Within DFT-r2SCAN, tetragonal SrAu4Ge3 in P4/mmm is found to have a permittivity at 633 nm (ε1) of -0.62 and a permittivity at 633 nm (ε2) of 16.
monoclinic YAuGa in C2/m was studied in DFT-r2SCAN, where its permittivity at 633 nm (ε1) equals -3.7 and its permittivity at 633 nm (ε2) equals 16.
Within DFT-r2SCAN, monoclinic Pd8AlSe2 in C2/m is found to have a permittivity at 633 nm (ε1) of -5.0 and a permittivity at 633 nm (ε2) of 19.
tetragonal YTiSn in P4/nmm was studied in DFT-r2SCAN, where its permittivity at 633 nm (ε1) equals 5.3 and its permittivity at 633 nm (ε2) equals 18.
tetragonal Mg5Rh4Ir in P4/mmm was studied in DFT-r2SCAN, where its permittivity at 633 nm (ε1) equals -5.6 and its permittivity at 633 nm (ε2) equals 8.8.
Within DFT-r2SCAN, orthorhombic La6In5Bi in Immm is found to have a permittivity at 633 nm (ε1) of -5.2 and a permittivity at 633 nm (ε2) of 24.
Within DFT-r2SCAN, tetragonal YScRuIn in P4mm is found to have a permittivity at 633 nm (ε1) of -0.49 and a permittivity at 633 nm (ε2) of 20.
Within DFT-r2SCAN, tetragonal YSc2Sn in P4/mmm is found to have a permittivity at 633 nm (ε1) of 3.5 and a permittivity at 633 nm (ε2) of 15.
Within DFT-r2SCAN, ScZr5 in Amm2 is found to have a permittivity at 633 nm (ε1) of -2.5 and a permittivity at 633 nm (ε2) of 29.
orthorhombic LaPdGe2 in Cmcm was studied in DFT-r2SCAN, where its permittivity at 633 nm (ε1) equals 0.27 and its permittivity at 633 nm (ε2) equals 15.
tetragonal Ca2Pd3GaSi4 in P-4m2 was studied in DFT-r2SCAN, where its permittivity at 633 nm (ε1) equals -5.7 and its permittivity at 633 nm (ε2) equals 11.
tetragonal La2Pd4AuGe3 in P-4m2 was studied in DFT-r2SCAN, where its permittivity at 633 nm (ε1) equals -2.5 and its permittivity at 633 nm (ε2) equals 12.